## magnesium phosphide MgP2 in P4_32_12, #96, phosphorus vacancy defect, site 8b at 0.02 0.02 0.63
r²SCAN with HSE06 band edges results
photoluminescence linewidth at room temperature for recombination of a valence-band hole with the defect in charge state 0: 0.44 eV

## platinum titanium sulfide PtTiS4 in P2/m, #10
r²SCAN+rVV10 results
mean Pt Bader volume: 15.5 Å³
mean Ti Bader volume: 8.7 Å³
mean S Bader volume: 22.9 Å³

## CdAu2O4 in I41/a
HSE06 hybrid DFT results
calculated smallest direct band-gap energy E_g,dir: 2.97 eV
calculated band gap in the presence of spin-orbit coupling: 2.98 eV
calculated direct gap E_g,dir with spin-orbit coupling included: 2.98 eV

## Rb3CuTe2 in R-3c
r²SCAN+rVV10 results
effective hole mass parallel to the ab plane: 26 m_0
hole eff. mass (c direction): 5.0 m_0

## MoNOF7 in Cm, #8
r²SCAN+rVV10 results
mass density: 2.97 g/cm3
formation energy with respect to competing phases: 42 meV/atom
E_coh: 4.01 eV atom⁻¹

## barium tungsten copper oxide Ba2WCuO6 in I4/mmm, #139
r2SCAN meta-GGA results
magnetic moment: 0.10 μ_B/atom

## C16H11Cl2NOS in P-1, #2
r²SCAN+rVV10 results
CBM effective mass: 8.70 m_0

## CsCl-type LiAg, mobile holes (h⁺)
r²SCAN with spin–orbit coupling results
remark: The undoped crystal's own electrons and holes change the coefficient by 10 μV/K or more up to 10²⁰ per cm³ at 300 K, up to 10²¹ at 600 K and up to 10²¹ at 900 K, and the second set's often at heavier doping and lower temperature too. Those values, of which some even have their sign reversed, hang on the overlap, and on giving electrons and holes the same relaxation time. r2SCAN can close a real gap. HSE06 gives these bands no gap
Seebeck coefficient S at room temperature and doping concentration 1e+18 cm⁻³: -3 μV K⁻¹
Seebeck coefficient S at room temperature and doping concentration 1e+19 cm⁻³: -3 μV K⁻¹
Seebeck coefficient S at room temperature and doping concentration 1e+20 cm⁻³: -3 μV K⁻¹
Seebeck coefficient S at room temperature and doping concentration 1e+21 cm⁻³: -3 μV K⁻¹

## cubic ZnGa2O4(110) with a bcc Ta(110) overlayer
r²SCAN+rVV10 with HSE06 band edges results
remark: this method failed a lab check: a barrier's change between two metals on one substrate
Schottky barrier height for electrons: 0.245 eV
Schottky barrier height for holes: 4.17 eV

## rubidium samarium terbium oxide Rb2SmTbO4 in P2/m, #10
r2SCAN meta-GGA results
m*_DOS (electrons): 0.70 m_0
N_c at room temperature: 1.5e+19 per cm³
energy offset of the second conduction band from the first: 0.09 eV
hole effective mass: 2.4 m_0
m*_DOS,h: 6.8 m_0
effective valence band density of states (300 K): 4.5e+20 per cm³

## ordered Sc0.5In0.5N in P-4m2, #115
PBE0 results
ΔE_mix vs. F-43m InN and F-43m ScN: -2.066 meV/atom

## columbite CoNb2O6, (100) surface plane, half a layer of Co termination above O
r²SCAN+U results
outward shift δz of outer Co atoms with respect to mid-slab: -0.55 angstrom

## barium lutetium oxide BaLu2O4 in Fd-3m, #227, at 600 K
r2SCAN meta-GGA results
lattice contribution to the thermal conductivity: 3.8 W/(m·K)
isotope-pure lattice thermal conductivity (LTC): 3.8 W/(m·K)
phonon thermal conductivity for a grain size of 100 nm: 2.7 W/(m·K)
lattice heat diffusivity: 1.6 mm²/s
isochoric heat capacity per unit volume: 2.36 MJ/(m³ K)
anharmonic linewidth/frequency (heat-capacity-weighted, %): 6.2

## intermetallic Sc5HfZn4 in P4/mmm, #123
r2SCAN meta-GGA results
enthalpy of formation: -0.31 eV atom⁻¹

## zirconium niobium carbide Zr2Nb2C3 in C2/m, #12, Nb 3d, reference: niobium, in space group 229
r2SCAN meta-GGA results
Fermi-level-referenced binding energy (BE): 203.36 eV
core-electron binding energy shift (ΔCEBE): 1.06 eV
core-level shift in the initial-state approximation: 0.96 eV
final-state contribution to the core-level shift: 0.10 eV

## cinnabar (HgS) in P3221, +4.5% shear strain between [1-100] and [11-20]
MS0 results
CBM effective mass: 0.72 m_0
lab value: unstrained HgS (β, F-43m): electron mass = 0.028 m_e

## cerium copper silicide CeCu2Si2 in I4/mmm, #139
r2SCAN meta-GGA results
electronic DOS at the Fermi energy: 0.42 per eV per atom

## FrBrF4 in Immm, #71
r2SCAN meta-GGA results
enthalpy of formation: -1.73 eV atom⁻¹

## Heusler YCu2In in Fm-3m
r2SCAN meta-GGA results
compression modulus: 94 GPa

## Tl4UO2(CO3)3 in C2/c, #15
r2SCAN meta-GGA results
energy offset of the second conduction band from the first: 0.00 eV
hole effective mass: 1.8 m_0
m*_DOS,h: 1.8 m_0
effective valence band density of states (300 K): 6.2e+19 per cm³
energy separation between the two highest valence bands: 0.02 eV

## Y2PdO4 in Pbca, at 300 K
r2SCAN meta-GGA results
κ_L,a: 9.0 W/(m·K)
lattice thermal conductivity along the b axis: 11 W/(m·K)
phonon thermal conductivity parallel to c: 5.1 W/(m·K)

## BaRhTeO6 in P312, #149
r2SCAN meta-GGA results
phonon free energy F_ph(50 K): 67 meV/atom
phonon free energy F_ph(100 K): 65 meV/atom
phonon free energy F_ph(200 K): 55 meV/atom
phonon free energy F_ph(298 K): 37 meV/atom
phonon free energy F_ph(600 K): -52 meV/atom
phonon free energy F_ph(1000 K): -226 meV/atom

## Sn3PbSSeTe2 in I4mm, #107
PET-OMat-S (machine-learned potential) results
average volume per atom: 30.6 Å3/atom

## Tc in Ru at 600 K
r2SCAN meta-GGA results
free energy of grain boundary segregation: -0.059 eV
strongest segregation energy: -0.039 eV
solute relaxation volume: 0.577 Å³